First-principles data

r²SCAN gives Ba3BiZr2O9 [P-3m1] a Zr NQCC (absolute value) of 1.97 MHz and a max. NQR freq. (Zr) of 0.590 MHz.
HSE gives orthorhombic V2SrBa3O8 [Amm2] a magnetization M of 0.14 Bohr magnetons per atom.
MACE-MPA-0 (machine-learned potential) predicts that orthorhombic SnPdNi2 [Cmcm] has a G_VRH of 49.55 GPa, an E_VRH of 133.8 GPa, a νH of 0.351, an isotropic aggregate VP of 4.627 km/s, a speed of sound (shear waves, polycrystal) of 2.219 km/s and a θD from elastic constants of 307.2 K.
r²SCAN+rVV10 predicts that the AlB2-type YSi2(11-20)/scheelite-type HfGeO4(112) interface (remark: this method failed a lab check: work of separation) has an ideal work of separation of 1.65 J m-2.
r²SCAN + spin-orbit coupling gives rhombohedral FeBiO3 [R-3] a magnetocrystalline anisotropy K of 1.72 MJ/m³ and a magnetocrystalline anisotropy energy of 0.84 meV per magnetic atom.
r²SCAN+rVV10 gives orthorhombic La2OTe2 [Ibam] (at 300 kelvin) a median speed of the phonons responsible for heat conduction along the hardest heat-flow direction of 1.3 km/s and a τ_median of heat carriers along the axis of smallest κ of 11 ps.
MACE-MPA-0 (machine-learned potential) predicts that orthorhombic In3As2Sb [Cmc21] (remark: without LO-TO splitting) has a maximum zone-center phonon frequency (no LO-TO splitting) of 209 cm^-1.
r²SCAN+U predicts that tetragonal MoV2O6 [P42/mnm] has an imaginary part of the interband dielectric function at 3 eV of 3.2 and an imaginary part of the interband dielectric function at 5 eV of 5.9.